- RbCaH2F (space group P4/mmm), +1.6% uniaxial strain along [100], other dimensions held: N12 (remark: without LO-TO splitting) highest Γ-point phonon frequency 1094 cm⁻¹
- orthorhombic GaMnLaO$_{5}$ (space group Pbam): r²SCAN+U (remark: without LO-TO splitting) highest Γ-point phonon frequency 697 cm⁻¹
- Ti6Cd2Cu (space group Fmmm), +2.25% uniaxial strain along [010], other dimensions held: r2SCAN meta-GGA (remark: without LO-TO splitting) highest Γ-point phonon frequency 277 cm⁻¹
- orthorhombic B$_{4}$AlSb$_{3}$As$_{2}$ (space group Imm2): DFT (PBEsol) (remark: without LO-TO splitting) highest Γ-point phonon frequency 629 cm⁻¹
- tetragonal CuIr$_{5}$ (space group P4/mmm): DFT (PBEsol) (remark: without LO-TO splitting) highest Γ-point phonon frequency 240 cm⁻¹
- antiperovskite Sr3SnO (space group Pm-3m): DFT (PBEsol) (remark: without LO-TO splitting) highest Γ-point phonon frequency 247 cm⁻¹
- rhombohedral AuAg$_{3}$Se$_{2}$ (space group R32), [11$\bar{2}$0] axis strained uniaxially by +1%: r2SCAN meta-GGA (remark: without LO-TO splitting) highest Γ-point phonon frequency 203 cm⁻¹
- NiC2O4 (space group P21/c): r²SCAN+U (remark: without LO-TO splitting) highest Γ-point phonon frequency 1643 cm⁻¹
- Au3Cu2 (space group P-3m1): DFT (PBEsol) (remark: without LO-TO splitting) highest Γ-point phonon frequency 216 cm⁻¹
- Ru3Zn2Si (space group Cmmm), on the lattice of Ru3Al2Si: HSE06 hybrid DFT (remark: without LO-TO splitting) highest Γ-point phonon frequency 400 cm⁻¹
- Bi2Se2IBr (space group Pm): DFT-LDA (remark: without LO-TO splitting) highest Γ-point phonon frequency 180 cm⁻¹
- trigonal Be$_{5}$MgS$_{2}$Te$_{4}$ (space group P3m1), [0001] axis strained uniaxially by -1.5%: CHGNet 0.3.0+D3(BJ) (machine-learned potential) (remark: without LO-TO splitting) highest Γ-point phonon frequency 670 cm⁻¹
- rhombohedral GaIn$_{4}$As$_{3}$Sb$_{2}$ (space group R3m): DFT (PBEsol) (remark: without LO-TO splitting) highest Γ-point phonon frequency 217 cm⁻¹
- tetragonal MoGd$_{2}$O$_{6}$ (space group I$\bar{4}$2m): r2SCAN meta-GGA (remark: without LO-TO splitting) highest Γ-point phonon frequency 959 cm⁻¹
- cubic AgCu$_{7}$ (space group Fm$\bar{3}$m): r2SCAN meta-GGA (remark: without LO-TO splitting) highest Γ-point phonon frequency 265 cm⁻¹
- In5N3As2 (space group R-3m): r2SCAN meta-GGA (remark: without LO-TO splitting) highest Γ-point phonon frequency 427 cm⁻¹
- orthorhombic AlGdO$_{3}$ (space group Imma): r2SCAN meta-GGA (remark: has imaginary modes; without LO-TO splitting) highest Γ-point phonon frequency 774 cm⁻¹
- monoclinic PdSeO$_{4}$ (space group C2/c): r2SCAN meta-GGA (remark: without LO-TO splitting) highest Γ-point phonon frequency 852 cm⁻¹
- orthorhombic AlGaB$_{2}$N$_{4}$ (space group Amm2), +0.8% equibiaxial strain in (001): DFT (PBEsol) (remark: without LO-TO splitting) highest Γ-point phonon frequency 929 cm⁻¹
- rhombohedral ZnLuPO (space group R$\bar{3}$m): r2SCAN meta-GGA (remark: without LO-TO splitting) highest Γ-point phonon frequency 490 cm⁻¹
- B20 PtAl (space group P213), +2.25% shear strain between [110] and [001]: HSE06 hybrid DFT (remark: without LO-TO splitting) highest Γ-point phonon frequency 352 cm⁻¹
- CoSn-type SnFe: r2SCAN meta-GGA (remark: without LO-TO splitting) highest Γ-point phonon frequency 264 cm⁻¹
- trigonal TiHf$_{2}$S$_{6}$ (space group P$\bar{3}$m1), +1% equibiaxial strain in (0001): rVV10 (remark: without LO-TO splitting) highest Γ-point phonon frequency 324 cm⁻¹
- tetragonal Pt$_{3}$YP (space group P4mm): DFT (PBEsol) (remark: without LO-TO splitting) highest Γ-point phonon frequency 457 cm⁻¹
- triclinic V$_{2}$TaO$_{6}$ (space group P1): r²SCAN+U (remark: without LO-TO splitting) highest Γ-point phonon frequency 828 cm⁻¹
- rhombohedral GaIrCaBa (space group R3m): DFT (PBEsol) (remark: without LO-TO splitting) highest Γ-point phonon frequency 222 cm⁻¹
- orthorhombic Ni$_{6}$PdFe$_{5}$ (space group Cmmm): MACE-MPA-0 (machine-learned potential) (remark: without LO-TO splitting) highest Γ-point phonon frequency 250 cm⁻¹
- monoclinic WNpO$_{6}$ (space group Pc): r²SCAN+U (remark: without LO-TO splitting) highest Γ-point phonon frequency 1020 cm⁻¹
- Cs2PdF6 (space group Fm-3m): DFT (PBEsol) (remark: without LO-TO splitting) highest Γ-point phonon frequency 587 cm⁻¹
- monoclinic Sn$_{2}$CdPbSe$_{4}$ (space group P2/m): DFT-LDA (remark: without LO-TO splitting) highest Γ-point phonon frequency 154 cm⁻¹
- MgCdSeS (space group Pmm2), -1.5% biaxial strain in the (001) plane: DFT (PBEsol) (remark: without LO-TO splitting) highest Γ-point phonon frequency 273 cm⁻¹
- hexagonal YHAt$_{2}$ (space group P6$_{3}$/mmc): rVV10 (remark: without LO-TO splitting) highest Γ-point phonon frequency 801 cm⁻¹